Calculated properties

Calculations on Gd4O4Se3 in Amm2 with r2SCAN yield a net moment of 0.0 μB per atom. Calculations on Nb2Co2InBi in I-42d with r2SCAN yield a shear modulus of 71.6 GPa, a Young's modulus of 186 GPa, a Poisson ratio of 0.30, a density of 9.70 g/cm³, a hydrostatic bulk modulus of 156 GPa and a universal anisotropy index of 0.40. With r2SCAN, we obtain for KTaWO6 in Ima2 a field gradient Vzz (K) of 2.16 ×10²¹ V/m², a field gradient's asymmetry (K) of 0.16, a quadrupole coupling size (K) of 3.15 MHz, a highest NQR line (K) of 1.58 MHz, a field gradient Vzz (Ta) of -9.83 ×10²¹ V/m² and a field gradient's asymmetry (Ta) of 0.53. Calculations on YV2Si2 in I4/mmm with r2SCAN yield an electrons per atom (filled shells, Y 4d) of 2.2, a band centre from the Fermi level (filled shells, Y 4d) of -2.67 eV, an electrons per atom (filled shells, V 3d) of 4.0, a band centre from the Fermi level (filled shells, V 3d) of -1.55 eV, an electrons per atom (filled shells, Si 3p) of 3.1 and a band centre from the Fermi level (filled shells, Si 3p) of -3.07 eV.